DFT results

LiCuP₃O₉ in P2₁2₁2₁, #19 was studied in r2SCAN+U, where its 3d orbital population per Cu atom (occupied states) equals 9.1, its normalized first moment of the occupied Cu 3d projected density of states about the VBM equals -2.89 eV, its 3p orbital population per P atom (occupied states) equals 1.1, its normalized first moment of the occupied P 3p projected density of states about the VBM equals -6.01 eV, its 2p orbital population per O atom (occupied states) equals 5.0 and its normalized first moment of the occupied O 2p projected density of states about the VBM equals -3.24 eV.

Mg₃Ag₁₂Al in P4/mmm, #123 was studied in r2SCAN meta-GGA, where its 4d orbital population per Ag atom (occupied states) equals 9.9, its occupied Ag 4d band center relative to the Fermi level equals -5.16 eV, its 3p orbital population per Al atom (occupied states) equals 2.7 and its occupied Al 3p band center relative to the Fermi level equals -3.40 eV.

Within r2SCAN meta-GGA, Sc₅Pt₂Sb in I4/mcm, #140 is found to have a 5p orbital population per Sb atom (occupied states) of 4.1 and an occupied Sb 5p band center relative to the Fermi level of -3.36 eV.

Rb₃VO₂S₂ in Fmm2, #42 was studied in r2SCAN+rVV10, where its 4p orbital population per Rb atom (occupied states) equals 6.0, its normalized first moment of the occupied Rb 4p projected density of states about the VBM equals -10.05 eV, its 3d orbital population per V atom (occupied states) equals 3.3, its normalized first moment of the occupied V 3d projected density of states about the VBM equals -2.97 eV, its 2p orbital population per O atom (occupied states) equals 4.8 and its normalized first moment of the occupied O 2p projected density of states about the VBM equals -2.75 eV.

Hf₂NiPd₃Al₂ in P3m1, #156 was studied in r2SCAN meta-GGA, where its 5d orbital population per Hf atom (occupied states) equals 2.8, its occupied Hf 5d band center relative to the Fermi level equals -2.58 eV, its 3d orbital population per Ni atom (occupied states) equals 8.8, its occupied Ni 3d band center relative to the Fermi level equals -1.99 eV, its 4d orbital population per Pd atom (occupied states) equals 9.2 and its occupied Pd 4d band center relative to the Fermi level equals -4.00 eV.

Within r2SCAN+rVV10, Cu₂CdI₂Br₂ in P2, #3 is found to have a 3d orbital population per Cu atom (occupied states) of 9.9, a normalized first moment of the occupied Cu 3d projected density of states about the VBM of -1.09 eV, a 4d orbital population per Cd atom (occupied states) of 10, a normalized first moment of the occupied Cd 4d projected density of states about the VBM of -9.07 eV, a 5p orbital population per I atom (occupied states) of 5.5 and a normalized first moment of the occupied I 5p projected density of states about the VBM of -3.25 eV.

Ca₃MgAg in P2₁/m, #11 was studied in r2SCAN meta-GGA, where its 4d orbital population per Ag atom (occupied states) equals 9.9 and its occupied Ag 4d band center relative to the Fermi level equals -5.09 eV.

Within r2SCAN meta-GGA, PbMg(CO₃)₂ in R3̄, #148 is found to have a 2p orbital population per O atom (occupied states) of 4.8 and a normalized first moment of the occupied O 2p projected density of states about the VBM of -3.43 eV.

Within r2SCAN meta-GGA, PbSnTeO6 in P-31c is found to have a 5p orbital population per Sn atom (occupied states) of 0.9, a normalized first moment of the occupied Sn 5p projected density of states about the VBM of -4.47 eV, a 5s orbital population per Te atom (occupied states) of 0.7, a normalized first moment of the occupied Te 5s projected density of states about the VBM of -10.06 eV, a 5p orbital population per Te atom (occupied states) of 1.3 and a normalized first moment of the occupied Te 5p projected density of states about the VBM of -5.73 eV.

Cs₂TlNpCl₆ in Pmmn, #59 was studied in r2SCAN+U, where its 5p orbital population per Cs atom (occupied states) equals 6.0, its normalized first moment of the occupied Cs 5p projected density of states about the VBM equals -8.48 eV, its 6s orbital population per Tl atom (occupied states) equals 1.9, its normalized first moment of the occupied Tl 6s projected density of states about the VBM equals -4.36 eV, its 6p orbital population per Tl atom (occupied states) equals 0.7 and its 6d orbital population per Np atom (occupied states) equals 1.7.

Within r2SCAN+rVV10, Ba₂TeS₄ in P2₁/m, #11 is found to have a 5p orbital population per Ba atom (occupied states) of 6.0, a normalized first moment of the occupied Ba 5p projected density of states about the VBM of -12.25 eV, a 5s orbital population per Te atom (occupied states) of 1.8, a normalized first moment of the occupied Te 5s projected density of states about the VBM of -12.11 eV, a 5p orbital population per Te atom (occupied states) of 3.3 and a 3p orbital population per S atom (occupied states) of 5.0.

Within r2SCAN+U, Bi2MnFeO6 in P1 is found to have a 3d orbital population per Fe atom (occupied states) of 5.7, a normalized first moment of the occupied Fe 3d projected density of states about the VBM of -6.12 eV, a 2p orbital population per O atom (occupied states) of 5.1 and a normalized first moment of the occupied O 2p projected density of states about the VBM of -3.21 eV.

Sr2RuNbO6 in I4/m was studied in r2SCAN meta-GGA, where its 4d orbital population per Ru atom (occupied states) equals 6.2, its occupied Ru 4d band center relative to the Fermi level equals -3.16 eV, its 4d orbital population per Nb atom (occupied states) equals 2.7, its occupied Nb 4d band center relative to the Fermi level equals -5.89 eV, its 2p orbital population per O atom (occupied states) equals 5.0 and its occupied O 2p band center relative to the Fermi level equals -4.81 eV.

LaNb₂Ni₉ in R3̄m, #166 was studied in r2SCAN meta-GGA, where its 3d orbital population per Ni atom (occupied states) equals 8.8 and its occupied Ni 3d band center relative to the Fermi level equals -2.10 eV.

Rh4AuIn5 in P4/mmm was studied in r2SCAN meta-GGA, where its 5p orbital population per In atom (occupied states) equals 2.0 and its occupied In 5p band center relative to the Fermi level equals -4.31 eV.

Within r2SCAN meta-GGA, Pd₈As₂S in C2/m, #12 is found to have a 4d orbital population per Pd atom (occupied states) of 9.2, an occupied Pd 4d band center relative to the Fermi level of -2.99 eV, a 4s orbital population per As atom (occupied states) of 1.6, an occupied As 4s band center relative to the Fermi level of -12.37 eV, a 4p orbital population per As atom (occupied states) of 3.4 and an occupied As 4p band center relative to the Fermi level of -5.19 eV.